Simulation summary

- Ir1 O6 Si1 Sr1 (#149): r²SCAN shifted to the HSE06 gap calculated absorption edge offset above Eg 0.04 eV, E_onset (direct absorption, α = 10/μm) 2.13 eV, theoretical maximum power conversion efficiency of a 0.5 μm thick solar cell from direct absorption 27.5 %
- Be1 Hg1 S2 (#115): r²SCAN shifted to the HSE06 gap calculated absorption edge offset above Eg 0.04 eV, E_onset (direct absorption, α = 10/μm) 3.22 eV, direct contribution to the absorption coefficient at 589 nm 0.79 per μm, theoretical maximum power conversion efficiency of a 0.5 μm thick solar cell from direct absorption 19.2 %